{"formula": "MnSn2(BO3)2", "sg": "C2/m", "xc": "r2SCAN+U+rVV10", "NN B–O separation [angstrom]": 1.37, "NN Mn–O separation [angstrom]": 2.15, "NN Sn–O separation [angstrom]": 2.15}
{"formula": "chalcopyrite magnesium germanium arsenide", "xc": "AMSET without the carriers' screening of phonons (r2SCAN's bands fitted to HSE06's, with spin-orbit coupling)", "AMSET hole drift mobility at T = 300 K [cm²/Vs]": 416, "p-type PF_max (AMSET, 300 K) [μW/(cm K²)]": 9.7, "AMSET-predicted Seebeck coefficient α at nh = 10¹⁹ cm⁻³ and T = 300 K [μV/K]": 182, "maximum p-type thermoelectric figure of merit at 300 K (assumed κL)": 0.18, "second-best-axis μp at 300 K computed with AMSET [cm²/Vs]": 262, "inverse hole lifetime due to polar phonons in the impurity-free crystal at 300 K [per ps]": 11.6}
{"formula": "Ga2AlAs3", "sg": "Cmc21", "case": "-1% uniaxial strain along [100]", "xc": "HSE06 hybrid DFT", "maximum first-shell bond length around arsenic [angstrom]": 2.466, "average transverse strain [%]": 0.233}
{"formula": "CsRb2Sb2Br9", "sg": "P-3m1", "xc": "r2SCAN+rVV10", "remark": "has imaginary modes", "largest imaginary phonon frequency [cm^-1]": -24, "high-frequency edge of the phonon DOS [cm^-1]": 216}
{"formula": "Cs2LiInP2", "sg": "Ibam", "xc": "r2SCAN+rVV10", "principal component of the electric field gradient at the phosphorus site [×10²¹ V/m²]": -5.15, "phosphorus electric field gradient (EFG) asymmetry parameter": 0.05}
{"formula": "Y4Ir4Ga", "sg": "C2/m", "xc": "r2SCAN meta-GGA", "elastic tensor component C11 [GPa]": 162, "elastic tensor component C12 [GPa]": 93.7, "elastic tensor component C13 [GPa]": 113, "elastic tensor component C22 [GPa]": 168, "elastic tensor component C23 [GPa]": 106, "elastic tensor component C33 [GPa]": 159}
{"formula": "Ba3Ag9Al2", "sg": "Immm", "xc": "r2SCAN meta-GGA", "CIE 1976 lightness": 82, "CIELAB a* (+ red, − green)": 0.00, "b*": 4, "CIE 1976 a,b chroma": 4}
{"formula": "ML arsenene contacted by Rh(110)", "xc": "r2SCAN+rVV10", "remark": "the sheet didn't stay whole", "unrelaxed work of adhesion [J/m2]": 3.695, "vertical separation dz at the interface [angstrom]": 1.835, "work function Φ of the contact [eV]": 4.566}
{"formula": "SrCu5As2", "sg": "Immm", "xc": "r2SCAN meta-GGA", "real part of the dielectric constant at a wavelength of 633 nm": 3.2, "Im(ε) at 633 nm": 7.8}
{"formula": "SrZr3N4 (0001) surface", "sg": "R-3m", "xc": "r2SCAN meta-GGA", "WF [eV]": 3.15}
{"formula": "Li2MgBr4", "sg": "Cmmm", "case": "holes", "xc": "r2SCAN + SOC", "Seebeck coefficient (1e+18 cm⁻³ doping, 900 K) [μV/K]": 799, "Seebeck coefficient (1e+19 cm⁻³ doping, 900 K) [μV/K]": 601, "Seebeck coefficient (1e+20 cm⁻³ doping, 900 K) [μV/K]": 403, "Seebeck coefficient (1e+21 cm⁻³ doping, 900 K) [μV/K]": 212}
{"formula": "chalcopyrite BeSnAs2", "sg": "I-42d", "case": "(101) surface, ending in As over Sn, from the bulk band edges", "xc": "r2SCAN meta-GGA", "surface electron affinity χ [eV]": 3.76}
{"formula": "Li2Nb2Se3S", "sg": "P3m1", "case": "uniaxially strained by -1.5% along [11-20]", "xc": "DFT (PBEsol)", "lowest zone-centre optic mode frequency (negative when imaginary) [cm^-1]": 48.89}
{"formula": "ordered InAs0.5P0.5", "sg": "I-42d", "xc": "r2SCAN+rVV10", "mean Bader charge on indium atoms [e]": 0.90, "mean Bader charge on arsenic atoms [e]": -0.85, "mean Bader charge on phosphorus atoms [e]": -0.95}
{"formula": "La3Fe2B2N3", "sg": "I4/mmm", "xc": "r2SCAN meta-GGA", "elastic shear modulus [GPa]": 68.6, "tensile modulus [GPa]": 177, "transverse contraction ratio": 0.29, "crystal density [g/cm³]": 6.82, "bulk modulus [GPa]": 138, "universal anisotropy index A^U": 1.3}
{"formula": "Cs2KSnBr6", "sg": "I4/m", "xc": "r2SCAN+rVV10", "energy separation to the next valence band of the same spin [eV]": 1.79}